Simulation summary

| crystal | space group | case | functional | remark | result |
|---|---|---|---|---|---|
| CuFeSe2 | P-42m, tetragonal | - | r²SCAN | - | magnetic moment per atom 0.00 μB per atom |
| film of orthorhombic Rh2S3 (001) on cubic Y3Al5O12 (110) | - | - | r2SCAN+rVV10 | - | shortest distance across the interface 1.58 angstrom |
| Ba4AlSbO8 | Cmmm, orthorhombic | at T = 300 K | r²SCAN | - | percentage ratio of third-order to harmonic forces under classical thermal sampling 15; 100 × τ_4ph⁻¹/τ_total⁻¹ for heat-carrying modes 7; 100 × κ_C/(κ_P + κ_C) 7 |
| LiIrBe2 | Fm-3m | - | r2SCAN+rVV10 | - | modulus of rigidity 73 GPa; Young's modulus 189 GPa |
| BaPtS2 | Cmcm, orthorhombic | - | HSE06 + SOC | - | relaxation-time-normalized electrical conductivity of the undoped crystal parallel to the a axis at 600 K 0.00070 ×10¹⁸ per Ω m s; relaxation-time-normalized electrical conductivity of the undoped crystal parallel to the a axis at 900 K 0.028 ×10¹⁸ per Ω m s; σ_b/τ (undoped, 600 K) 0.00052 ×10¹⁸ per Ω m s; σ_b/τ (undoped, 900 K) 0.015 ×10¹⁸ per Ω m s; σ_c/τ (undoped, 600 K) 0.0029 ×10¹⁸ per Ω m s; σ_c/τ (undoped, 900 K) 0.11 ×10¹⁸ per Ω m s |
| Sc4NSe3 | Cmmm | - | r²SCAN | - | real part of the dielectric function at 633 nm 2.0; imaginary permittivity ε″ at 633 nm 6.6 |
| La8RhAg2 | C2/m, monoclinic | - | r²SCAN | - | 450 nm reflectance 55 %; 550 nm reflectance 63 %; 633 nm reflectance 66 %; 650 nm reflectance 66 % |
| GaAlPSb | Cm | (010) surface, 8.2 Å film | HISS | - | calculated bandgap 1.86 eV |
| CsMn2SnBr8 | P-3, trigonal | - | HSE | - | calculated minimum direct band gap 1.36 eV; calculated fundamental gap including spin–orbit effects 0.61 eV |
| Ni2CrTe3 | P21/m | - | r2SCAN+rVV10 | - | E_exfol 24.31 meV Å⁻² |
| ordered Ge0.25Si0.75 | R-3m, rhombohedral | - | HSE | - | calculated minimum direct band gap 0.94 eV; calculated fundamental gap including spin–orbit effects 0.91 eV |
| C8H16N2O4 | P21/c, monoclinic | - | r2SCAN+rVV10 | - | electron effective mass m* 18.00 m_0 |
| Mg5Hg2Se3Te4 | R3m, rhombohedral | - | vdW-DF | doubtful: it includes the strain energy of another functional's geometry | formation energy -0.86 eV per atom |
| Mg8Ni | I4/mmm, tetragonal | - | r²SCAN | - | hyperbolic bandwidth 0.00 eV; absorptive part ε_2 of the interband dielectric function averaged from 800 to 2500 nm 54 |
| TmMgGa | P-62m, hexagonal | p-type transport | HSE | - | thermopower S with 1e+18 carriers/cm³ at 300 K -16 uV/K; thermopower S with 1e+19 carriers/cm³ at 300 K -16 uV/K; thermopower S with 1e+20 carriers/cm³ at 300 K -14 uV/K; thermopower S with 1e+21 carriers/cm³ at 300 K 17 uV/K |
| C16H10N4O5 | C2/c, monoclinic | - | r2SCAN+rVV10 shifted to the HSE06 gap | - | direct absorption edge (α = 1 μm⁻¹) 3.63 eV; calculated excess of the optical onset over the energy gap 0.22 eV; direct absorption edge (α = 10 μm⁻¹) 3.73 eV; direct optical absorption coefficient α at λ = 589 nm 0.00 per μm; theoretical maximum power conversion efficiency of a 0.5 μm thick solar cell from direct absorption 0.8 % |